First-principles data

When orthorhombic sodium manganese dioxide is calculated with r2SCAN+U, the formation energy is -2.05 eV per atom. When Ag2HgSe2SiTe2 [C2, monoclinic] is calculated with r2SCAN+rVV10 and r2SCAN, the elastic stiffness constant C44 is 12.4 GPa, the elastic stiffness constant C55 is 11.2 GPa, the elastic stiffness constant C66 is 17.4 GPa, the elastic stiffness constant C15 is -5.7 GPa, the elastic stiffness constant C25 is 0.5 GPa and the elastic stiffness constant C35 is 5.9 GPa. When iron in an interstitial position (Fe_{i}) in Cd2MgTe3 [Cc, monoclinic] is calculated with r2SCAN+rVV10, against HSE06's band edges, the donor ionization energy is 0.06 eV and the deepest defect level measured from the nearest band edge is 0.79 eV. We ran r2SCAN meta-GGA on AlAsGaP [R3m, rhombohedral] (600 K) and found that its lattice thermal conductivity κL is 22 W/m·K, its lattice thermal conductivity κ_pure of isotopically pure material is 22 W/m·K, its lattice thermal conductivity of a polycrystal with 100 nm grains is 10 W/m·K, its lattice thermal diffusivity is 12 mm²/s, its volumetric specific heat at constant volume is 1.85 MJ/(m³ K) and its heat-capacity-weighted phonon–phonon linewidth in per cent of frequency is 1.2.